Simulation summary

Crystal & Symmetry & Theory & Remark & Result \\
\hline
CaTaN2 & R-3m & r2SCAN+rVV10 & - & volume of the unit cell (hexagonal axes) 143.2 Å³; number of formula units Z 3 \\
LiGaSnSe4 & Ama2 & PBEsol & - & volume of the unit cell (28 atoms) 716.3 Å³ \\
Ti3Au2Ga3 & Immm, orthorhombic & r2SCAN & - & volume of the unit cell 258.9 Å³; number of formula units Z 2 \\
Zr8Fe2Pd & C2/m, monoclinic & r2SCAN & - & volume of the unit cell (22 atoms) 442.4 Å³ \\
Ga2NP & P3m1, trigonal & PBE+D3 & doubtful & volume of the unit cell 126.3 Å³; number of formula units Z 2 \\
ZrMo2O8 & P-3m1, trigonal & optB86b-vdW & - & volume of the unit cell 176.8 Å³; number of formula units Z 1 \\
Sc3Hf2N4 & R-3m, rhombohedral & r2SCAN & - & volume of the unit cell (hexagonal axes) 348.7 Å³; number of atoms in the cell 27 \\
SbPOCl8 & Pnma, orthorhombic & PET-OMat-S+D3(BJ) (machine-learned potential) & - & volume of the unit cell 1169 Å³; number of atoms in the cell 44; volume per atom 26.56 Å³ \\
GeTeS & P-4, tetragonal & r2SCAN+rVV10 & - & volume of the unit cell 342.4 Å³; number of formula units Z 4 \\
NiO & R-3m, rhombohedral & PBEsol & - & volume of the unit cell (hexagonal axes, Z = 3) 52.46 Å³ \\
BaZrF6 & Cmme, orthorhombic & r2SCAN & - & volume of the unit cell (Z = 4) 480.0 Å³ \\
α-LiZnPO4 & - & LDA & - & volume of the unit cell (224 atoms) 2560 Å³ \\
LiCuIn2Te4 & I-4 & r2SCAN+rVV10 & - & volume of the unit cell 497.1 Å³; number of formula units Z 2; volume per atom 31.07 Å³ \\
HfZrTiTeSe5 & P1, triclinic & BEEF-vdW & - & volume of the unit cell 247.1 Å³; number of formula units Z 1 \\
MgCd2Sc6In3 & C2/m, monoclinic & PBEsol & - & volume of the unit cell (Z = 2) 516.4 Å³; volume per atom 21.52 Å³ \\
V2Cu3Sb4 & P63/mmc & r2SCAN & - & volume of the unit cell 335.0 Å³; number of formula units Z 2; volume per atom 18.61 Å³ \\